DFT results

Ni₈Re (space group I4/mmm) by DFT (r2SCAN) => unit cell volume 195.2 Å³, number of formula units Z 2
Mg4SiGe (space group P4/mmm) by vdW-DF => unit cell volume (6 atoms) 135.0 Å³
TiAl2 (space group Cmmm) by EAM (force field) => unit cell volume (Z = 4) 199.3 Å³, volume per atom 16.60 Å³
L10 PtNi by PET-OMat-S (machine-learned potential) => unit cell volume 26.63 Å³, number of formula units Z 1
GaNiSc₄ (space group C2/c) by DFT (r2SCAN) => unit cell volume (Z = 4) 493.9 Å³
IrY₂Si (space group Amm2) by hybrid DFT (HSE06) => unit cell volume (8 atoms) 175.7 Å³
CdSe (space group R3m) by WC => unit cell volume (hexagonal axes, 18 atoms) 511.1 Å³, volume per atom 28.40 Å³
CdAuNi₂ (space group P4/mmm) by DFT (r2SCAN) => unit cell volume 56.86 Å³, number of atoms in the cell 4, volume per atom 14.21 Å³
WVSi₄ (space group C2/m) by SevenNet-l3i5 (machine-learned potential) => unit cell volume 158.4 Å³, number of formula units Z 2
HfZr3Ti2N6 (space group Amm2) by DFT (r2SCAN) => unit cell volume (Z = 2) 270.5 Å³
TiW (space group Cmmm) by EAM (force field) => unit cell volume 67.16 Å³, number of formula units Z 2
MnGe₇O₁₆ (space group Immm) by hybrid DFT (HSE06) => unit cell volume (48 atoms) 444.5 Å³
AlGaP₂ (space group R3m) by PBE+D3(BJ) => unit cell volume (hexagonal axes) 246.0 Å³, number of atoms in the cell 12
AuKCsAs (space group Ama2) by r2SCAN+SOC => unit cell volume 539.7 Å³, number of formula units Z 4
Pb₂STe (space group R3̄m) by DFT (PBEsol) => unit cell volume (hexagonal axes) 351.5 Å³, number of atoms in the cell 12
PtPd3Si3Ge (space group Cc) by DFT (PBEsol) => unit cell volume 479.8 Å³, number of atoms in the cell 32
NbI₂Br₂Cl (space group P1̄) by r2SCAN+rVV10 => unit cell volume 399.6 Å³, number of atoms in the cell 12
Ag₃Na₃Sb₂ (space group R3̄m) by SCAN => unit cell volume (hexagonal axes) 610.3 Å³, number of formula units Z 3
Bi₄SnIn₆ (space group P6̄m2) by r2SCAN+rVV10 => unit cell volume (11 atoms) 322.6 Å³
W₃Nb₂ (space group R3̄m) by DFT (LDA) => unit cell volume (hexagonal axes, 15 atoms) 240.4 Å³
CuRh₃ (space group Pmmm) by DFT (PBEsol) => unit cell volume 52.56 Å³, number of atoms in the cell 4
SnCo₂Ti (space group P4/mmm) by PET-OMat-S (machine-learned potential) => unit cell volume (4 atoms) 57.39 Å³
Ti₇BiSi₈O₂₈ (space group C2) by r2SCAN+U => unit cell volume (Z = 2) 996.2 Å³
Ni₆Pt (space group C2/m) by PET-OMat-S (machine-learned potential) => unit cell volume (Z = 2) 162.3 Å³